CaB2SiS6 (P1, no. 1) | HSE06 (remark: doubtful) | directionally averaged hole effective mass (harmonic mean): 1.022 m0